First-principles data

Calculations on monoclinic La4B3C4 in #10 with r2SCAN yield a shear modulus of 39.9 GPa, a Young's modulus of 105 GPa, a Poisson ratio of 0.31, a density of 5.62 g/cm³, a hydrostatic bulk modulus of 91.6 GPa and a universal anisotropy index of 3.0.
With r2SCAN+rVV10 and r2SCAN, we obtain for WMo3Se2S6 in P3m1 a largest longitudinal e of 0.05 C/m², a largest longitudinal d of 0.3 pC/N, a largest shear d of 0.5 pC/N, a size of hydrostatic d of 0.1 pC/N, a largest longitudinal g of 2.1 mV m/N and a largest thickness coupling k2 of 0.0 %.